Computed values

r²SCAN gives Zr5Mn4Al (space group Pmmm, orthorhombic) an average net Bader charge per Zr atom of 0.72 e, an average net Bader charge per Mn atom of -0.68 e and an average net Bader charge per Al atom of -0.88 e.